tetragonal La₂NiTiO₆ (P4/mmm) / RPBE (remark: doubtful; another spin order may be lower) / total spin moment: 0.57 μB/formula unit
hexagonal KAc₃Te₄ (P6₃/mmc) / r2SCAN+rVV10 / total magnetic moment: 0.00 μB/formula unit
tetragonal UNI (P4/nmm) / optB88-vdW+U / total magnetization: 2.00 μB per formula unit
trigonal RuCoCu (P-3m1) / HSE12 (remark: another spin order may be lower) / total spin moment: 3.27 μB/formula unit
monoclinic SrZnNiO₃ (C2/m) / r2SCAN+U (remark: the magnetic order is undecided) / total magnetic moment per formula unit: 2.00 μB
MgMnP (P4/nmm) / HSEsol (remark: other calculations of this phase find no net moment) / total magnetic moment: 3.89 μB per formula unit
scheelite scandium phosphate / r2SCAN / total spin moment: 0.00 μB per formula unit
hexagonal ScCoAl (P-62m) / r2SCAN / magnetic moment per formula unit: 0.00 μB
monoclinic Ti₆O (C2/m) / PBE / total magnetic moment: 0.00 μB/formula unit
tetragonal Pb₂RuTaO₆ (P4/mmm) / AM05 (remark: another spin order may be lower) / magnetic moment per formula unit: 0.90 μB
monoclinic Ga₃SiCN₃ (Pm) / r2SCAN / magnetic moment per formula unit: 0.00 μB
cubic YPb₃ (Pm-3m) / r2SCAN / total magnetic moment: 0.00 μB per formula unit
Pt5TlAs (P4/mmm) / r2SCAN / total magnetic moment: 0.00 μB/formula unit
orthorhombic Ag₂S₃ (Fdd2) / HSE06 / net magnetic moment: 0.00 μB per formula unit
monoclinic tungsten(VI) oxide (P2) / r2SCAN / magnetic moment per formula unit: 0.00 μB
orthorhombic RbCuF₄ (Immm) / r2SCAN / total spin moment: 0.00 μB/formula unit